crystal, symmetry, case, functional, remark, result
BiGaCl₄, C2/c, -, r2SCAN+rVV10, -, energy above hull 170 meV/atom; cohesive energy 2.83 eV/atom; density 3.71 g/cm³; formation energy with spin-orbit coupling -0.953 eV/atom
LaAgP2Se6, P-31c, -, r2SCAN+rVV10, -, shear modulus 9.0 GPa; Young's modulus 23.9 GPa; Poisson ratio 0.33; density 4.80 g/cm³; hydrostatic bulk modulus 20.9 GPa; universal anisotropy index 2.0
KNpSnCl₆, P3̄1c, -, r2SCAN+U, -, "sizes of spin moments (with spin-orbit coupling, Np) 3.58 μB; net spin moment (with spin-orbit coupling) 3.88 μB per formula unit"
CaFeAl4, Pmma, -, r2SCAN, -, "electrons per atom (filled shells, Fe 3d) 7.1; band centre from the Fermi level (filled shells, Fe 3d) -2.03 eV; electrons per atom (filled shells, Al 3p) 2.4; band centre from the Fermi level (filled shells, Al 3p) -3.16 eV"
MgAg₂Sb, I4/mmm, -, "r2SCAN, from the Fermi surface", -, mean plasma frequency 5.76 eV
InTe, R3̄m, electrons as charge carriers, r2SCAN+SOC, "The undoped crystal's own electrons and holes change the coefficient by 10 μV/K or more up to 10¹⁸ per cm³ at 600 K and up to 10¹⁹ at 900 K, and the second set's often at heavier doping and lower temperature too. Those values hang on the gap, and on giving electrons and holes the same relaxation time. r2SCAN usually makes a gap too narrow. HSE06 gives these bands a gap of 0.84 eV", Seebeck coefficient at 600 K (doping 1e+18 per cm³) -502 μV/K; Seebeck coefficient at 600 K (doping 1e+19 per cm³) -327 μV/K; Seebeck coefficient at 600 K (doping 1e+20 per cm³) -149 μV/K; Seebeck coefficient at 600 K (doping 1e+21 per cm³) -41 μV/K
AuMgCuZn, F4̄3m, -, r2SCAN, -, volume 15.0 Å³/atom
Er5V2O12, P-1, -, r2SCAN+U, 4f levels left out, energy above hull 7 meV/atom; density 8.03 g/cm³; net moment without 4f moments 0.00 μB per formula unit
Eu₂RhIr₃, R3̄m, -, r2SCAN, -, magnetisation 1.31 T; spin polarisation at Fermi level 75 %
CsAg₃S₂, C2/m, -, r2SCAN shifted to the HSE06 gap, -, calculated onset above band gap 0.07 eV; onset of direct absorption at 10 per μm 2.61 eV; direct absorption at 589 nm 6.4 per μm; efficiency of an ideal solar cell 0.5 μm thick by direct absorption 30.5 %
Fe₂Co, I4/mmm, at a pressure of 16 GPa, MEAM (force field), without LO-TO splitting, top optical phonon 323 cm-1
Zr₃Co₂Sn₃, Cmcm, -, r2SCAN, -, states at the Fermi level per eV per atom of its element (Zr 4d) 1.03; states at the Fermi level per eV per atom of its element (Co 3d) 1.02; states at the Fermi level per eV per atom of its element (Sn 5s) 0.019; states at the Fermi level per eV per atom of its element (Sn 5p) 0.17
Ca₂CdBi₂, Cmc2₁, -, PET-OMat-S (machine-learned potential), -, energy of formation -0.63 eV/atom
MgHgS₂, P3m1, "Mg vacancy, at the chemical potential limit most favorable to the defect", r2SCAN with HSE06 band edges, further charges may be stable, formation energy with Fermi level at valence band top (charge +4) 0.89 eV; formation energy with Fermi level at valence band top (charge +3) 0.76 eV; formation energy with Fermi level at valence band top (charge +2) 0.53 eV; formation energy with Fermi level at valence band top (charge +1) 1.62 eV; formation energy with Fermi level at valence band top (charge 0) 2.14 eV; formation energy with Fermi level at valence band top (charge -1) 2.81 eV
beta-Si₃N₄, P6₃/m, Mg on the Si site, DD-RSH-CAM, further charges may be stable, zero phonon line (electron capture at charge -1) 4.65 eV; relaxation energy (electron capture at charge -1) 1.03 eV; mean phonon energy (electron capture at charge -1) 92 meV; lower bound on the Huang Rhys factor (electron capture at charge -1) 11.2; classical barrier to nonradiative capture (electron capture at charge -1) 3.18 eV; emission peak if radiative (electron capture at charge -1) 3.62 eV
PrNiGa, Pnma, -, r2SCAN, -, plasma energy 2.8 eV; root mean square Fermi speed 0.31 ×10⁶ m/s; coupling weighted logarithmic mean phonon energy 11 meV; coupling weighted root mean square phonon energy 13 meV; lambda times mean square phonon energy 99 meV²; phonon energy below which half of lambda lies 11 meV